DFT results

* SrNb2O4 [Pbcm, orthorhombic], V_{O}, Wyck. 4d, x/a = 0.49, y/b = 0.65, z/c = 0.25: HSE06 acceptor level (0/1−) above Ev 1.47 eV, acceptor level (0/1−) below Ec 0.42 eV
* AgPS [Pnma, orthorhombic], Br_{S}: HSE06 donor level (1+/0) above Ev 0.49 eV, donor level (1+/0) below Ec 0.40 eV, acceptor level (0/1−) above Ev 0.60 eV, acceptor level (0/1−) below Ec 0.29 eV
* BaSi4O9 [P321], Ba vacancy: r2SCAN with HSE06 band edges (remark: further charges may be stable) transition level (2+/1−) above Ev 0.40 eV, transition level (2+/1−) below Ec 6.05 eV, double acceptor level (1−/2−) above Ev 2.02 eV, double acceptor level (1−/2−) below Ec 4.43 eV
* NbO2 [P21/c, monoclinic], V_{O}, crystallographic site 4e, x/a = 0.12, y/b = 0.73, z/c = 0.4: r2SCAN with HSE06 band edges (remark: further charges may be stable) donor level (1+/0) above Ev 0.60 eV, donor level (1+/0) below Ec 0.57 eV
* sinoite (Si2N2O), O_{N}: r²SCAN transition level (1+/1−) above Ev 3.88 eV
* Ba3As2P4O16 [C2/c, monoclinic], Tm_{Ba}, crystallographic site 4e, x/a = 0, y/b = 0.03, z/c = 0.25: HSE06 (remark: 4f levels left out) triple acceptor level (2−/3−) above Ev 4.17 eV, triple acceptor level (2−/3−) below Ec 1.99 eV
* Sr2CaMoO6 [P21/c, monoclinic], Li_{Ca}: r2SCAN with HSE06 band edges donor level (1+/0) above Ev 0.93 eV, donor level (1+/0) below Ec 2.85 eV, acceptor level (0/1−) above Ev 1.13 eV, acceptor level (0/1−) below Ec 2.65 eV
* Ba4Bi2O [I4mm, tetragonal], F_{O}: HSE06 donor level (1+/0) above Ev 1.07 eV, donor level (1+/0) below Ec 0.00 eV
* Rb2(OH)Br [P21/m], S on Br's site: DD-RSH-CAM donor level (1+/0) above Ev 2.30 eV, donor level (1+/0) below Ec 5.35 eV, acceptor level (0/1−) above Ev 4.47 eV, acceptor level (0/1−) below Ec 3.18 eV
* moganite (SiO2) [C2/c, monoclinic], As_{Si}, Wyck. 8f, x/a = 0.17, y/b = 0.25, z/c = 0.15: HSE06 donor level (1+/0) above Ev 4.35 eV, donor level (1+/0) below Ec 3.42 eV, acceptor level (0/1−) above Ev 4.50 eV, acceptor level (0/1−) below Ec 3.28 eV
* SrCuSbOSe2 [P21/m, monoclinic], La_{Sr}: HSE06 transition level (1+/1−) above Ev 1.46 eV, transition level (1+/1−) below Ec 0.41 eV
* Y2MoO3(SeO3)3 [P-1, triclinic], Nb_{Mo}: HSE06 transition level (1+/1−) above Ev 1.34 eV, transition level (1+/1−) below Ec 2.84 eV
* ordered Hf0.5Zr0.5O2 [Pc, monoclinic], (Ga_{Hf}–Mg_{Hf}) defect complex, ordered mixed crystal: PBE0 (remark: the host may rearrange around Ga_Hf–Mg_Hf(+2); the host may rearrange around Ga_Hf–Mg_Hf(+1)) double donor level (2+/1+) above Ev 0.80 eV
* BiGaIr2S6 [P21/m, monoclinic], V_{Ga}: DD-RSH-CAM acceptor level (0/1−) above Ev 0.24 eV, acceptor level (0/1−) below Ec 1.52 eV, double acceptor level (1−/2−) above Ev 0.88 eV, double acceptor level (1−/2−) below Ec 0.88 eV, triple acceptor level (2−/3−) above Ev 1.18 eV, triple acceptor level (2−/3−) below Ec 0.58 eV
* diamond cubic Si [Fd-3m, cubic], H_{i}: HSE06 transition level (1+/1−) above Ev 0.80 eV, transition level (1+/1−) below Ec 0.35 eV
* ordered Cu3Ta0.5Nb0.5Se4 [F-43m, cubic], H_{i}: HSE06 donor level (1+/0) above Ev 1.03 eV, donor level (1+/0) below Ec 1.27 eV, acceptor level (0/1−) above Ev 1.34 eV, acceptor level (0/1−) below Ec 0.96 eV
* trigonal YOF, C_{O}: r2SCAN with HSE06 band edges (remark: further charges may be stable) transition level (4+/2+) above Ev 2.66 eV, transition level (4+/2+) below Ec 3.99 eV, double donor level (2+/1+) above Ev 3.26 eV, double donor level (2+/1+) below Ec 3.38 eV, donor level (1+/0) above Ev 3.43 eV, donor level (1+/0) below Ec 3.22 eV
* La2Ta3O8S2 [Pnnm, orthorhombic], C_{O}, Wyckoff site 4g, x = 0.13, y = 0.55, z = 0: r2SCAN with HSE06 band edges (remark: further charges may be stable) double acceptor level (1−/2−) above Ev 0.78 eV, double acceptor level (1−/2−) below Ec 1.02 eV
* 2H-MoSe2 [P63/mmc], interstitial H: r2SCAN+rVV10 with HSE06 band edges (remark: The perfect crystal gains by a distortion that a defect or a carrier set off in another calculation, so it is probably unstable at 0 K, and these numbers are for the undistorted form) donor level (1+/0) above Ev 0.99 eV, donor level (1+/0) below Ec 0.49 eV
* Al4GeO8 [C2/m, monoclinic], H_{i}: r2SCAN with HSE06 band edges transition level (1+/1−) above Ev 4.48 eV, transition level (1+/1−) below Ec 1.46 eV
* CaSc2O4 [Fd-3m, cubic], Sc_{i}: DD-RSH-CAM triple donor level (3+/2+) above Ev 5.81 eV, triple donor level (3+/2+) below Ec 1.57 eV
* YSi3N5 [P212121, orthorhombic], N_{Si}, Wyckoff site 4a, x = 0.03, y = 0.66, z = 0.84: HSE06 (remark: further charges may be stable) donor level (1+/0) above Ev 2.16 eV, donor level (1+/0) below Ec 2.98 eV, acceptor level (0/1−) above Ev 3.03 eV, acceptor level (0/1−) below Ec 2.12 eV
* Cu2ScGaO4 [P-3m1, trigonal], Sc_{Cu}: r2SCAN with HSE06 band edges (remark: further charges may be stable) double donor level (2+/1+) above Ev 1.88 eV, double donor level (2+/1+) below Ec 0.65 eV
* Hg2ZnS3 [Cmc21, orthorhombic], S_{Zn}: HSE06 (remark: further charges may be stable) triple donor level (3+/2+) above Ev 0.32 eV, triple donor level (3+/2+) below Ec 0.94 eV, double donor level (2+/1+) above Ev 0.35 eV, double donor level (2+/1+) below Ec 0.91 eV, donor level (1+/0) above Ev 0.84 eV, donor level (1+/0) below Ec 0.42 eV